Simulation summary

rhombohedral Ag$_{7}$RhF$_{12}$ (#148) was studied in DFT-r2SCAN, where its magnetization equals 0.078 T and its DOS spin polarization at E$_{F}$ equals -91 %.
Within r2SCAN+U+rVV10, monoclinic RbTiCl$_{4}$ (#15) is found to have a magnetization of 0.065 T.
Zr3Zn3O (Fd-3m) was studied in DFT-r2SCAN, where its magnetization equals 0.034 T and its DOS spin polarization at E$_{F}$ equals -9 %.
Within DFT-r2SCAN, Ti2Mn2Ir2AlSi (P-4m2) is found to have a magnetization of 0.11 T and a DOS spin polarization at E$_{F}$ of -77 %.
Within r2SCAN+rVV10, monoclinic C$_{8}$H$_{8}$CuN$_{10}$O$_{4}$ (#14) is found to have a magnetization of 0.037 T.
tetragonal SrMnNiAs$_{2}$ (#119) was studied in DFT-r2SCAN, where its magnetization equals 0.36 T and its DOS spin polarization at E$_{F}$ equals 72 %.
monoclinic K$_{3}$BaCe$_{2}$O$_{6}$ (#12) was studied in r2SCAN+U, where its magnetization equals 0.053 T and its DOS spin polarization at E$_{F}$ equals 100 %.
MnPt5Sb (P4/mmm) was studied in DFT-r2SCAN, where its magnetization equals 0.46 T and its DOS spin polarization at E$_{F}$ equals 19 %.
monoclinic Ba$_{3}$PtAs (#14) was studied in r2SCAN+rVV10, where its magnetization equals 0.043 T and its DOS spin polarization at E$_{F}$ equals 52 %.
Within r2SCAN+U, tetragonal CeOCl (#129) is found to have a magnetization of 0.20 T.
tetragonal Ba$_{2}$LaPd (#129) was studied in DFT-r2SCAN, where its magnetization equals 0.005 T.
monoclinic Rb$_{3}$K$_{3}$CrBr$_{8}$ (#12) was studied in r2SCAN+U+rVV10, where its magnetization equals 0.082 T.
Within DFT-r2SCAN, hcp Pd (P63/mmc) is found to have a magnetization of 0.33 T and a DOS spin polarization at E$_{F}$ of -81 %.
NiMn5S8 (F-43m) was studied in DFT-r2SCAN, where its magnetization equals 0.42 T and its DOS spin polarization at E$_{F}$ equals 99 %.
tetragonal Sc$_{5}$Ga$_{2}$Si (#140) was studied in DFT-r2SCAN, where its magnetization equals 0.066 T and its DOS spin polarization at E$_{F}$ equals 53 %.
Within r2SCAN+U, stillwellite (CeSiBO$_{5}$) (#144) is found to have a magnetization of 0.13 T.